Calculated properties

Y$_{3}$AlO [Pm$\bar{3}$m, cubic], neutral Al-on-Y antisite, 40-atom supercell, elemental reference states by DFT-r2SCAN (remark: doubtful) => formation energy E$_{f}$ 1.89 eV
C16H18ClNO [P-1] by r²SCAN+rVV10 => ΔE$_{f}$ -0.12 eV/atom
Sc$_{2}$GaSn [P2$_{1}$/m, monoclinic] by DFT-r2SCAN => bulk modulus B 80 GPa
NaSr2IO6 [P21/c], holes by r²SCAN + SOC (remark: The holes are so heavy that they may hop rather than move in bands, which the calculation assumes) => thermoelectric power at 600 K and a carrier density of 1e+18 cm⁻³ 852 uV/K, thermoelectric power at 600 K and a carrier density of 1e+19 cm⁻³ 654 uV/K, thermoelectric power at 600 K and a carrier density of 1e+20 cm⁻³ 455 uV/K, thermoelectric power at 600 K and a carrier density of 1e+21 cm⁻³ 258 uV/K
NaThON [R-3m] by DFT-r2SCAN => conduction-band effective mass parallel to the ab plane 0.50 m_e, electron effective mass m$_{e}$* along the c direction 0.61 m_e
Ga4SbAs3 [P-43m] by HSE06 with spin-orbit coupling => calculated bandgap 0.67 eV; vs experiment: GaAs0.75Sb0.25 (alloy, F-43m): band gap = 1.08 eV (film, 300 K, photoemission)
Ti$_{4}$Ta$_{2}$Nb$_{5}$ [P$\bar{1}$, triclinic], (01$\bar{4}$) facet by DFT-r2SCAN => surface energy per unit area 2.09 J m-2
Sn$_{2}$VI$_{6}$ [C2/m, monoclinic] by r²SCAN+U+rVV10 => Sn 5s PDOS per atom integrated over occupied states 2.0, barycentre of the filled part of the Sn 5s band referenced to the valence band edge E$_{v}$ -5.90 eV, Sn 5p PDOS per atom integrated over occupied states 1.7, V 3d PDOS per atom integrated over occupied states 3.7, barycentre of the filled part of the V 3d band referenced to the valence band edge E$_{v}$ -1.51 eV, I 5p PDOS per atom integrated over occupied states 5.3
MgZnAl [Pnma, orthorhombic] by DFT-r2SCAN => closest Zn–Al contact distance 2.55 Å, closest Mg–Zn contact distance 2.84 Å
Ba2MgPuO6 [Fm-3m] by r²SCAN+U => calculated bandgap 1.30 eV
Au14GaSb [Amm2] by DFT-r2SCAN => Au 5d partial density of states at the Fermi level per eV per Au atom 0.092, Ga 4s partial density of states at the Fermi level per eV per Ga atom 0.11, Ga 4p partial density of states at the Fermi level per eV per Ga atom 0.33, Sb 5s partial density of states at the Fermi level per eV per Sb atom 0.074, Sb 5p partial density of states at the Fermi level per eV per Sb atom 0.43
RhPt$_{4}$B$_{3}$ [Cc, monoclinic] by DFT-r2SCAN => ΔE$_{f}$ -0.26 eV/atom
Ba$_{6}$PN$_{2}$ [C2/m, monoclinic] by r²SCAN+rVV10 => quadrupole asymmetry parameter for phosphorus 0.91, quadrupole asymmetry parameter for nitrogen 0.04
CsInP$_{2}$Se$_{7}$ [C2, monoclinic] by DFT-HSE06 => calculated E$_{g}$ (direct) 2.24 eV, calculated band gap with SOC 2.21 eV
KLiSi$_{2}$O$_{5}$ [P2$_{1}$, monoclinic] by DFT-r2SCAN (remark: signs depend on the cell's orientation) => r$_{61}$^el -0.12 pm/V, r$_{52}$^el 0.06 pm/V, r$_{12}$^el -0.12 pm/V, r$_{22}$^el 0.15 pm/V, r$_{32}$^el -0.07 pm/V, r$_{63}$^el 0.06 pm/V
ZrHf$_{2}$Al$_{4}$ [I4/mmm, tetragonal] by SG4 => density of states within about 0.2 eV of the Fermi energy 0.580 states/eV per atom
Pb(N$_{3}$)Cl [P2$_{1}$/m, monoclinic] by DFT-r2SCAN => rms vibrational amplitude of lead along a single axis at T = 298 K 0.155 Å, rms vibrational amplitude of nitrogen along a single axis at T = 298 K 0.137 Å, rms vibrational amplitude of chlorine along a single axis at T = 298 K 0.131 Å
Na2LiIrCl6 [R3], neutral H interstitial, 40-atom cell, from the pure elements by PET-OMat-S (machine-learned potential) => formation energy E$_{f}$ 0.67 eV
Ba3Si2N4 [Imma] by DFT-r2SCAN => average Ba Bader charge 1.03 e, average Si Bader charge 3.14 e, average N Bader charge -2.31 e
Hf$_{3}$SiO$_{8}$ [I$\bar{4}$2m, tetragonal], interstitial H by DD-RSH-CAM => ε(1+/1−) − E$_{v}$ 5.06 eV, E$_{c}$ − ε(1+/1−) 2.45 eV
Mg$_{3}$Ni$_{2}$Ga$_{3}$ [Cmcm, orthorhombic] by DFT-r2SCAN => ΔE$_{f}$ -0.28 eV/atom
MgZn3Zr4Rh4 [I4mm] by PET-OMat-S (machine-learned potential) => V/N 17.1 Å^3/atom
Mn$_{3}$Ni$_{5}$ [Cmmm, orthorhombic] by DFT-r2SCAN => interband imaginary permittivity ε″ at 0.5 eV 36, interband imaginary permittivity ε″ at 0.75 eV 46, interband imaginary permittivity ε″ at 1 eV 34, interband imaginary permittivity ε″ at 1.25 eV 38, interband imaginary permittivity ε″ at 1.5 eV 34, interband imaginary permittivity ε″ at 2 eV 45
Y2TeS [R3m], (11-20) surface, 7.9 Å film by MS-PBEl => calculated bandgap 0.00 eV